Calculated properties

formula  space group  method  remark  result
In3AlP4  P-43m  GGA-PBE  -  unit cell volume 199.0 Å³; number of formula units Z 1; volume per atom 24.88 Å³
ordered SnS0.75Se0.75Te0.5  Pm  GGA-PBEsol  -  unit cell volume 315.1 Å³; number of atoms in the cell 12; volume per atom 26.26 Å³
SrBi2O6Te  Cmc21  r²SCAN  -  unit cell volume (Z = 4) 641.6 Å³
K2Fe2AlGaH12  C2  r²SCAN  -  unit cell volume 374.2 Å³; number of formula units Z 2; volume per atom 10.39 Å³
LiScRu4Sb2  R-3m  r²SCAN  -  unit cell volume (hexagonal axes, 24 atoms) 366.0 Å³
ordered Cd0.5Zn0.5Sn0.5Ge0.5O3  R3  GGA-PBEsol  -  unit cell volume (hexagonal axes, 30 atoms) 343.4 Å³
Hf2RuSi2  P4/mbm  r²SCAN  -  unit cell volume 161.7 Å³; number of formula units Z 2
Zn2Si2As3P  C2  HSE  -  unit cell volume 335.5 Å³; number of formula units Z 2
Au5Cr2Si  Pbam  GGA-PBEsol  not the ground state  unit cell volume 256.6 Å³; number of formula units Z 2
CaSr2S3  P-3m1  WC  -  unit cell volume 151.8 Å³; number of formula units Z 1; volume per atom 25.30 Å³
Pd12VTi2  I4/m  SevenNet-0 (machine-learned potential)  -  unit cell volume 454.7 Å³; number of atoms in the cell 30
Ge2TaMoN5  P-6m2  r²SCAN  -  unit cell volume 205.7 Å³; number of atoms in the cell 18; volume per atom 11.43 Å³